{"compound": "C₈H₂₄Cl₆N₂Re", "space_group": "Fm3̄m, #225", "method": "r2SCAN+rVV10 shifted to the HSE06 gap", "onset of direct absorption at 10 per μm [eV]": 4.88, "direct absorption at 589 nm [per μm]": 0.00, "efficiency of an ideal solar cell 0.5 μm thick by direct absorption [%]": 0.0}
{"compound": "Rb2CeUO6", "space_group": "Fm-3m", "method": "r2SCAN shifted to the HSE06 gap", "onset of direct absorption at 10 per μm [eV]": 4.05, "direct absorption at 589 nm [per μm]": 0.00, "efficiency of an ideal solar cell 0.5 μm thick by direct absorption [%]": 0.2}
{"compound": "Cs₂PdI₂Cl₄", "space_group": "I4/mmm, #139", "method": "r2SCAN+rVV10 shifted to the HSE06 gap", "onset of direct absorption at 10 per μm [eV]": 1.84, "efficiency of an ideal solar cell 0.5 μm thick by direct absorption [%]": 22.6}
{"compound": "Sr₂MnTaO₆", "space_group": "I4/mmm, #139", "method": "r2SCAN+U shifted to the HSE06 gap", "onset of direct absorption at 10 per μm [eV]": 5.07, "direct absorption at 589 nm [per μm]": 0.00}
{"compound": "Rb4U3NbO12", "space_group": "Im-3m", "method": "r2SCAN+U shifted to the HSE06 gap", "onset of direct absorption at 10 per μm [eV]": 4.67, "direct absorption at 589 nm [per μm]": 0.00, "efficiency of an ideal solar cell 0.5 μm thick by direct absorption [%]": 0.1}
{"compound": "SbP₂O₇", "space_group": "P2₁, #4", "method": "r2SCAN shifted to the HSE06 gap", "onset of direct absorption at 10 per μm [eV]": 1.33, "efficiency of an ideal solar cell 0.5 μm thick by direct absorption [%]": 21.3}
{"compound": "cubic BaF2", "space_group": "Fm-3m", "method": "r2SCAN shifted to the HSE06 gap", "onset of direct absorption at 10 per μm [eV]": 9.39, "direct absorption at 589 nm [per μm]": 0.00, "efficiency of an ideal solar cell 0.5 μm thick by direct absorption [%]": 0.0}
{"compound": "C38H36", "space_group": "P-1", "method": "r2SCAN+rVV10 shifted to the HSE06 gap", "onset of direct absorption at 10 per μm [eV]": 1.89}